Simulation summary

Task: estimate the HSE06 result for Mg_In in strontium indium rhodium oxide Sr3InRhO6 in R-3c, rhombohedral (remark: further charges may be stable).
Answer: (0/−) acceptor level above the valence band 0.82 eV and (0/−) acceptor level below the conduction band 2.50 eV

Task: estimate the r2SCAN with HSE06 band edges result for Cl_S in strontium calcium sulfide SrCa5S6 in C2/m, monoclinic (on the 8j site with fractional coordinates 0.24, 0.33, 0.75) (remark: further charges may be stable).
Answer: (+/0) donor level above the valence band 3.38 eV and (+/0) donor level below the conduction band 0.05 eV

Task: estimate the HSE06 result for Fe on Al's site in wurtzite AlN in P63mc.
Answer: (+/0) donor level above the valence band 0.40 eV, (+/0) donor level below the conduction band 5.20 eV, (0/−) acceptor level above the valence band 3.30 eV and (0/−) acceptor level below the conduction band 2.30 eV
When AlN (P63mc) is measured, the defect level above the valence band is 3 eV (polycrystal, for Fe, acceptor, (-/0) transition, Al site, PL excitation spectroscopy).

Task: estimate the r2SCAN with HSE06 band edges result for N on O's site in orthorhombic Ag2SO4 in Fddd.
Answer: (0/−) acceptor level above the valence band 1.46 eV and (0/−) acceptor level below the conduction band 1.55 eV

Task: estimate the r2SCAN with HSE06 band edges result for V_B in B2CaO6Sn in R-3, rhombohedral (remark: further charges may be stable).
Answer: (−/2−) double acceptor level above the valence band 3.38 eV, (−/2−) double acceptor level below the conduction band 2.50 eV, (2−/3−) triple acceptor level above the valence band 3.92 eV and (2−/3−) triple acceptor level below the conduction band 1.96 eV

Task: estimate the r2SCAN with HSE06 band edges result for Al_N in ordered Sc0.125Al0.875N in Cm, monoclinic (at (0.03, 0.26, 0.18) on the 4b Wyckoff position) (remark: further charges may be stable).
Answer: (4+/3+) transition level above the valence band 2.18 eV, (4+/3+) transition level below the conduction band 3.17 eV, (3+/2+) triple donor level above the valence band 2.75 eV, (3+/2+) triple donor level below the conduction band 2.60 eV, (2+/+) double donor level above the valence band 3.10 eV and (2+/+) double donor level below the conduction band 2.25 eV

Q: What does DD-RSH-CAM give for Te_Al in Al2SiTe in I-42d, tetragonal?
A: The (+/0) donor level above the valence band is 0.37 eV, the (+/0) donor level below the conduction band is 1.28 eV, the (0/−) acceptor level above the valence band is 0.90 eV and the (0/−) acceptor level below the conduction band is 0.75 eV.

Task: estimate the DD-RSH-CAM result for Se vacancy in Cu2Al2Se3S in C2 (site 2a at 0 0.73 0).
Answer: (2+/0) transition level above the valence band 1.03 eV, (2+/0) transition level below the conduction band 2.18 eV, (0/−) acceptor level above the valence band 2.06 eV, (0/−) acceptor level below the conduction band 1.14 eV, (−/2−) double acceptor level above the valence band 2.72 eV and (−/2−) double acceptor level below the conduction band 0.49 eV